Simulation summary

cesium tetrachloromercurate (Cs2HgCl4) (space group #62) by optB88-vdW → conventional cell volume 977.5 Å³, number of atoms in the cell 28